DFT results

r²SCAN with HSE06 band edges run on monoclinic sodium antimony disulfide, point defect Mg_Na (remark: further charges may be stable) finished: (+/-) level relative to the valence band maximum = 1.38 eV, (+/-) level's depth below the conduction band minimum = 0.20 eV
HSE06 hybrid DFT run on LaCuHf2N4 (Cmcm), point defect Cu_Hf finished: (2-/3-) level relative to the valence band maximum = 0.74 eV, (2-/3-) level's depth below the conduction band minimum = 0.26 eV
HSE06 hybrid DFT run on cubic gallium arsenide, (Mg_Ga–V_Ga) defect complex (remark: Mg_Ga–v_Ga can rearrange into a lower defect) finished: (2-/3-) level relative to the valence band maximum = 0.86 eV, (2-/3-) level's depth below the conduction band minimum = 0.49 eV, (3-/4-) level relative to the valence band maximum = 1.20 eV, (3-/4-) level's depth below the conduction band minimum = 0.14 eV
r²SCAN+rVV10 with HSE06 band edges run on RbTi2Br9 (P2/c), point defect Se_Br, 2f site at (0.5, 0.46, 0.25) finished: (+/0) level relative to the valence band maximum = 0.91 eV, (+/0) level's depth below the conduction band minimum = 1.78 eV, (0/-) level relative to the valence band maximum = 1.63 eV, (0/-) level's depth below the conduction band minimum = 1.07 eV
HSE06 hybrid DFT run on CdSe (P63mc), interstitial Cd (remark: further charges may be stable) finished: (2+/+) level relative to the valence band maximum = 1.49 eV, (2+/+) level's depth below the conduction band minimum = 0.06 eV, (+/0) level relative to the valence band maximum = 1.54 eV, (+/0) level's depth below the conduction band minimum = 0.02 eV
r2SCAN meta-GGA run on amorphous Al50N50, point defect Mo_Al, mean across sites (remark: the same calculation in HSE06 failed its lab check in oxides; a learned potential made the glass) finished: (3+/2+) level relative to the valence band maximum = -0.15 eV, (2+/+) level relative to the valence band maximum = 0.64 eV, (+/0) level relative to the valence band maximum = 1.58 eV, (0/-) level relative to the valence band maximum = 2.21 eV
DD-RSH-CAM run on La2ScAlO6 (P21/c), point defect V_Sc finished: (3+/+) level relative to the valence band maximum = 1.28 eV, (3+/+) level's depth below the conduction band minimum = 5.65 eV, (+/3-) level relative to the valence band maximum = 1.98 eV, (+/3-) level's depth below the conduction band minimum = 4.95 eV
r²SCAN+rVV10 with HSE06 band edges run on AgMg2InTe4 (I-42m), interstitial H finished: (+/-) level relative to the valence band maximum = 1.18 eV, (+/-) level's depth below the conduction band minimum = 0.88 eV
r²SCAN with HSE06 band edges run on cesium scandium molybdate (CsScMo2O8) (P-3m1), point defect Ba_Cs (remark: further charges may be stable) finished: (+/0) level relative to the valence band maximum = 3.89 eV, (+/0) level's depth below the conduction band minimum = 1.31 eV
HSE06 hybrid DFT run on SrMg2Sb2 (P-3m1), point defect H_i finished: (+/-) level relative to the valence band maximum = 0.55 eV, (+/-) level's depth below the conduction band minimum = 0.95 eV
PBE0 run on rock-salt magnesium oxide, (Sc_Mg–Ti_Mg) defect complex finished: (3+/2+) level relative to the valence band maximum = 2.97 eV, (2+/+) level relative to the valence band maximum = 4.71 eV, (+/0) level relative to the valence band maximum = 6.06 eV
HSE06 hybrid DFT run on PZT 50/50 (Pb2ZrTiO6) (R3m), point defect Mo_i (remark: further charges may be stable) finished: (6+/4+) level relative to the valence band maximum = 1.56 eV, (6+/4+) level's depth below the conduction band minimum = 2.34 eV, (2+/+) level relative to the valence band maximum = 2.77 eV, (2+/+) level's depth below the conduction band minimum = 1.13 eV